Simulation summary

Compound	Space group	System	Functional	Remark	Result
Bi2V3(PO4)6	P1, no. 1	-	r²SCAN+U	-	P 3p PDOS per atom integrated over occupied states 1.0; centre of gravity of the occupied P 3p states with respect to the top of the valence band -6.33 eV; O 2p PDOS per atom integrated over occupied states 5.0; centre of gravity of the occupied O 2p states with respect to the top of the valence band -4.14 eV
Au7P10I	P-62m, no. 189	-	r2SCAN meta-GGA	-	VB1–VB2 splitting 0.29 eV
ordered Mg0.75Cd0.25S	P-43m, no. 215	Ga dopant on a Cd site (Ga_Cd), 1 in 8	PBEsol+D3	doubtful: the moment doesn't fit the electron count, so bands are partly filled on this k-mesh	total spin magnetic moment of the cell 0.750 μ_B; largest single-site spin moment (m_max) 0.230 μ_B
cubic perovskite BaPaO3	-	-	HSE06 hybrid DFT	-	magnitude of the largest Pa magnetic moment within atomic spheres 0.74 μ_B
Mo15S19	P63/m	-	r²SCAN+DMFT at 600 K with a fixed double counting	-	magnetic-ion share of the DMFT DOS at the gap edge where that share is smaller (0 if gapless or if a wide band sets the gap) 0.00 %
Ti4MoCu3	P4/mmm, no. 123	on the lattice of Ti4MoRu3	GGA-PBEsol	-	average nearest-neighbor distance 2.649 angstrom; avg. NN distance at the Cu site (8 neighbors) 2.661 angstrom
KAgNiCl6	P312, no. 149	-	HSE06 hybrid DFT	-	calculated direct gap Eg^dir 1.39 eV
moganite (SiO2)	-	at 300 K	r2SCAN meta-GGA	-	median group velocity vg of the heat carriers in the most thermally resistive direction 1.9 km/s; median relaxation time of heat-carrying phonons along the lowest-κ direction 2.4 ps
VMnP2	Pmc2_1, no. 26	-	r2SCAN meta-GGA	-	ωp 1.38 eV; r.m.s. Fermi speed 1.38 ×10⁵ m/s; interconnect figure of merit ρλ 38.4 ×10⁻¹⁶ Ω m²; minimum plasma frequency 1.06 eV; max. plasma freq. 1.62 eV; ρλ product along the best axis 28.2 ×10⁻¹⁶ Ω m²
Sr3LaMg4	P4/mmm	-	r2SCAN meta-GGA	-	magnetization M 0.05 μB/atom
HfGeO4	P-42_1m, no. 113	-	r2SCAN meta-GGA	-	formation energy per atom -2.70 eV atom⁻¹
Hf2PbC MAX phase	-	-	phonons alone in r²SCAN, at 300 K	-	mean free path of conduction electrons at 300 K with the r2SCAN meta-GGA 8.5 nm